We ran PET-OMat-S (machine-learned potential) on Mg4PdTl (I422, no. 97) and found that its minimum optical phonon frequency ω_min at the Γ point (imaginary modes negative) is 65.20 cm^-1.
When Ca3In6BiSb2 (C2/m) is calculated with PET-OMat-S (machine-learned potential), the minimum optical phonon frequency ω_min at the Γ point (imaginary modes negative) is -27.40 cm^-1.
When Zr3SSe5 (P3m1) (at 4 GPa) is calculated with GFN1-xTB (tight binding) (remark: doubtful: it relaxed to a cell whose proportions differ from the given one's by over 8%), the minimum optical phonon frequency ω_min at the Γ point (imaginary modes negative) is 27.17 cm^-1.
We ran optPBE-vdW on w-boron nitride (shear strain of +1.12% between the [1-100] and [11-20] directions) and found that its minimum optical phonon frequency ω_min at the Γ point (imaginary modes negative) is 473.2 cm^-1.
We ran r²SCAN on AuBiRb2 (Cmcm, no. 63) and found that its minimum optical phonon frequency ω_min at the Γ point (imaginary modes negative) is 24.59 cm^-1.
We ran PBEsol on BaHfP2O8 (P-3m1) and found that its minimum optical phonon frequency ω_min at the Γ point (imaginary modes negative) is -49.57 cm^-1, its one-third of the trace of the high-frequency dielectric tensor is 3.063, its polarization-averaged long-wavelength refractive index is 1.750 and its Δn (ne − no) is -0.002.
We ran PBEsol on Hf2NbRu2Cu (P4mm) and found that its minimum optical phonon frequency ω_min at the Γ point (imaginary modes negative) is 72.77 cm^-1, its basal-plane resistivity due to electron-phonon scattering at 300 K is 33.14 μΩ cm, its c-axis resistivity due to electron-phonon scattering at 300 K is 63.85 μΩ cm, its electron-phonon interaction constant lambda is 0.324 and its mean free path le of conduction electrons at 300 K is 10.75 nm.
When CdTi3Zn2 (Cmmm, no. 65) is calculated with PBEsol, the minimum optical phonon frequency ω_min at the Γ point (imaginary modes negative) is 119.5 cm^-1.